First-principles data

1. monoclinic Mg6Ga5 [#12]: r2SCAN energy above hull (E_hull) 124 meV atom⁻¹, cohesive energy E_c 2.27 eV/atom, electronic DOS g(E_F) 0.34 per eV per atom, bare electronic specific heat coefficient γ 8.9 mJ/(mol K²), density 3.71 g/cm3
2. tetragonal Au3Cd5 [#140]: r2SCAN energy above hull (E_hull) 0.0 meV atom⁻¹, cohesive energy E_c 2.16 eV/atom, electronic DOS g(E_F) 0.15 per eV per atom, bare electronic specific heat coefficient γ 2.88 mJ/(mol K²), density 12.1 g/cm3, energy of formation including the spin-orbit interaction -0.211 eV/atom
3. orthorhombic Ag5AuIn2 [#55]: r2SCAN energy above hull (E_hull) 41 meV atom⁻¹, cohesive energy E_c 2.90 eV/atom, electronic DOS g(E_F) 0.27 per eV per atom, bare electronic specific heat coefficient γ 5.20 mJ/(mol K²), density 10.93 g/cm3, energy of formation including the spin-orbit interaction -0.078 eV/atom
4. hexagonal Zn15In [#187]: r2SCAN energy above hull (E_hull) 45 meV atom⁻¹, cohesive energy E_c 1.49 eV/atom, electronic DOS g(E_F) 0.18 per eV per atom, bare electronic specific heat coefficient γ 6.7 mJ/(mol K²), density 7.32 g/cm3
5. hexagonal SrPdAu4 [#187]: r2SCAN energy above hull (E_hull) 0.0 meV atom⁻¹, cohesive energy E_c 3.80 eV/atom, electronic DOS g(E_F) 0.27 per eV per atom, bare electronic specific heat coefficient γ 3.84 mJ/(mol K²), density 13.14 g/cm3, energy of formation including the spin-orbit interaction -0.541 eV/atom
6. rhombohedral Ba3Pd8In [#160]: r2SCAN energy above hull (E_hull) 72 meV atom⁻¹, cohesive energy E_c 4.00 eV/atom, electronic DOS g(E_F) 0.40 per eV per atom, bare electronic specific heat coefficient γ 11.4 mJ/(mol K²), density 9.24 g/cm3
7. orthorhombic Mo2B3 [#63]: r2SCAN energy above hull (E_hull) 89 meV atom⁻¹, cohesive energy E_c 6.36 eV/atom, electronic DOS g(E_F) 0.39 per eV per atom, bare electronic specific heat coefficient γ 4.55 mJ/(mol K²), density 7.97 g/cm3
8. monoclinic Ni5Pd5Pt2 [#12]: r2SCAN energy above hull (E_hull) 43 meV atom⁻¹, cohesive energy E_c 4.61 eV/atom, electronic DOS g(E_F) 1.03 per eV per atom, bare electronic specific heat coefficient γ 29.3 mJ/(mol K²), density 12.58 g/cm3, energy of formation including the spin-orbit interaction -0.015 eV/atom
9. orthorhombic Y3Al4 [#63]: r2SCAN energy above hull (E_hull) 58 meV atom⁻¹, cohesive energy E_c 4.28 eV/atom, electronic DOS g(E_F) 0.71 per eV per atom, bare electronic specific heat coefficient γ 11.69 mJ/(mol K²), density 3.78 g/cm3
10. RuPd4Zn5 [Pmmm]: r2SCAN energy above hull (E_hull) 41 meV atom⁻¹, cohesive energy E_c 3.46 eV/atom, electronic DOS g(E_F) 0.29 per eV per atom, bare electronic specific heat coefficient γ 6.9 mJ/(mol K²), density 10.26 g/cm3
11. hexagonal Hf3Zr3AlSb2 [#189]: r2SCAN energy above hull (E_hull) 0.0 meV atom⁻¹, cohesive energy E_c 5.62 eV/atom, electronic DOS g(E_F) 0.31 per eV per atom, bare electronic specific heat coefficient γ 6.48 mJ/(mol K²), density 9.14 g/cm3, energy of formation including the spin-orbit interaction -0.644 eV/atom
12. tetragonal Ni3PdAl4 [#123]: r2SCAN energy above hull (E_hull) 33 meV atom⁻¹, cohesive energy E_c 4.76 eV/atom, electronic DOS g(E_F) 0.37 per eV per atom, bare electronic specific heat coefficient γ 7.04 mJ/(mol K²), density 6.54 g/cm3
13. Fe3Pt [Fm-3m]: r2SCAN energy above hull (E_hull) 26 meV atom⁻¹, cohesive energy E_c 5.10 eV/atom, electronic DOS g(E_F) 0.58 per eV per atom, bare electronic specific heat coefficient γ 5.44 mJ/(mol K²), density 11.59 g/cm3, energy of formation including the spin-orbit interaction -0.181 eV/atom
14. orthorhombic Ca8P5 [#38]: r2SCAN+rVV10 energy above hull (E_hull) 33 meV atom⁻¹, cohesive energy E_c 3.99 eV/atom, electronic DOS g(E_F) 0.28 per eV per atom, bare electronic specific heat coefficient γ 8.7 mJ/(mol K²), density 2.40 g/cm3
15. monoclinic CrFe3Pd6 [#11]: r2SCAN energy above hull (E_hull) 54 meV atom⁻¹, cohesive energy E_c 4.31 eV/atom, electronic DOS g(E_F) 0.66 per eV per atom, bare electronic specific heat coefficient γ 15.5 mJ/(mol K²), density 9.98 g/cm3
16. tetragonal SrPd2F11 [#140]: r2SCAN energy above hull (E_hull) 32 meV atom⁻¹, cohesive energy E_c 3.34 eV/atom, electronic DOS g(E_F) 0.71 per eV per atom, bare electronic specific heat coefficient γ 23.4 mJ/(mol K²), density 3.99 g/cm3
17. tetragonal Sr2Rh4Sn3Bi [#115]: r2SCAN energy above hull (E_hull) 52 meV atom⁻¹, cohesive energy E_c 4.36 eV/atom, electronic DOS g(E_F) 0.56 per eV per atom, bare electronic specific heat coefficient γ 13.2 mJ/(mol K²), density 8.44 g/cm3, energy of formation including the spin-orbit interaction -0.601 eV/atom
18. MnCuAu2 [Fm-3m]: r2SCAN energy above hull (E_hull) 36 meV atom⁻¹, cohesive energy E_c 3.68 eV/atom, electronic DOS g(E_F) 0.30 per eV per atom, bare electronic specific heat coefficient γ 2.80 mJ/(mol K²), density 13.73 g/cm3, energy of formation including the spin-orbit interaction -0.200 eV/atom
19. orthorhombic La5IrGe2 [#55]: r2SCAN energy above hull (E_hull) 15 meV atom⁻¹, cohesive energy E_c 5.16 eV/atom, electronic DOS g(E_F) 0.74 per eV per atom, bare electronic specific heat coefficient γ 13.92 mJ/(mol K²), density 7.30 g/cm3, energy of formation including the spin-orbit interaction -0.842 eV/atom
20. monoclinic LiTl2U2S6 [#12]: r2SCAN+rVV10 energy above hull (E_hull) 18 meV atom⁻¹, cohesive energy E_c 4.68 eV/atom, electronic DOS g(E_F) 0.13 per eV per atom, bare electronic specific heat coefficient γ 3.4 mJ/(mol K²), density 6.00 g/cm3, energy of formation including the spin-orbit interaction -1.316 eV/atom
21. orthorhombic Ta6Mo5Pt [#71]: r2SCAN energy above hull (E_hull) 0.0 meV atom⁻¹, cohesive energy E_c 7.11 eV/atom, electronic DOS g(E_F) 0.45 per eV per atom, bare electronic specific heat coefficient γ 12.7 mJ/(mol K²), density 14.68 g/cm3, energy of formation including the spin-orbit interaction -0.322 eV/atom
22. tetragonal LaY2In [#119]: r2SCAN energy above hull (E_hull) 72 meV atom⁻¹, cohesive energy E_c 3.95 eV/atom, electronic DOS g(E_F) 0.87 per eV per atom, bare electronic specific heat coefficient γ 8.24 mJ/(mol K²), density 5.90 g/cm3
23. trigonal Fe7Ni2 [#164]: r2SCAN energy above hull (E_hull) 24 meV atom⁻¹, cohesive energy E_c 4.70 eV/atom, electronic DOS g(E_F) 0.58 per eV per atom, bare electronic specific heat coefficient γ 12.24 mJ/(mol K²), density 8.08 g/cm3
24. La4Ni2Pd5 [P2/m]: r2SCAN energy above hull (E_hull) 46 meV atom⁻¹, cohesive energy E_c 4.82 eV/atom, electronic DOS g(E_F) 0.54 per eV per atom, bare electronic specific heat coefficient γ 13.9 mJ/(mol K²), density 8.46 g/cm3
25. Sr8Ca [I4/mmm]: r2SCAN energy above hull (E_hull) 10 meV atom⁻¹, cohesive energy E_c 1.82 eV/atom, electronic DOS g(E_F) 0.74 per eV per atom, bare electronic specific heat coefficient γ 15.66 mJ/(mol K²), density 2.47 g/cm3
26. tetragonal Ti2CoCu [#123]: r2SCAN energy above hull (E_hull) 51 meV atom⁻¹, cohesive energy E_c 4.72 eV/atom, electronic DOS g(E_F) 0.51 per eV per atom, bare electronic specific heat coefficient γ 4.80 mJ/(mol K²), density 6.52 g/cm3
27. rhombohedral Ba5Sr24 [#160]: r2SCAN energy above hull (E_hull) 27 meV atom⁻¹, cohesive energy E_c 1.82 eV/atom, electronic DOS g(E_F) 0.91 per eV per atom, bare electronic specific heat coefficient γ 62.1 mJ/(mol K²), density 2.66 g/cm3
28. monoclinic Ca2Mg2Zn [#15]: r2SCAN energy above hull (E_hull) 59 meV atom⁻¹, cohesive energy E_c 1.93 eV/atom, electronic DOS g(E_F) 0.67 per eV per atom, bare electronic specific heat coefficient γ 7.85 mJ/(mol K²), density 2.35 g/cm3
29. rhombohedral HgVSeS [#160]: r2SCAN+rVV10 energy above hull (E_hull) 113 meV atom⁻¹, cohesive energy E_c 3.57 eV/atom, electronic DOS g(E_F) 0.35 per eV per atom, bare electronic specific heat coefficient γ 3.28 mJ/(mol K²), density 7.22 g/cm3, energy of formation including the spin-orbit interaction -0.691 eV/atom
30. monoclinic Ti2S3 [#12]: r2SCAN energy above hull (E_hull) 22 meV atom⁻¹, cohesive energy E_c 5.27 eV/atom, electronic DOS g(E_F) 0.51 per eV per atom, bare electronic specific heat coefficient γ 6.00 mJ/(mol K²), density 3.65 g/cm3 [expt.: Ti2S3 (hexagonal): density = 3.56 g/cm³]
31. monoclinic Ti3Ni3PdAs4 [#6]: r2SCAN energy above hull (E_hull) 12 meV atom⁻¹, cohesive energy E_c 4.71 eV/atom, electronic DOS g(E_F) 0.21 per eV per atom, bare electronic specific heat coefficient γ 5.5 mJ/(mol K²), density 7.31 g/cm3
32. tetragonal CrFeRh6 [#123]: r2SCAN energy above hull (E_hull) 11 meV atom⁻¹, cohesive energy E_c 5.23 eV/atom, electronic DOS g(E_F) 0.81 per eV per atom, bare electronic specific heat coefficient γ 15.28 mJ/(mol K²), density 11.14 g/cm3